Computed values

r²SCAN+rVV10 predicts that rhombohedral HgSn3 (R-3m) has a net magnetic moment of 0.0 μB per atom.
PW91 predicts that cubic Rb3W (Fm-3m) (remark: doubtful) has a density of states within about 0.4 eV of the Fermi level of 3.044 states/eV per atom.
r2SCAN gives ScNi2Al (Fm-3m) a width of the hyperbolic range of photon energy of 0.00 eV, a chroma C* of 1, a lightness L* of 71, a redness a* of -1, a yellowness b* of 0.00 and a least plasma energy over polarisations of 5.41 eV.
LDA gives LaN2 (Fm-3m) a lowest optical phonon at the zone centre (negative if imaginary) of 235.2 cm⁻¹.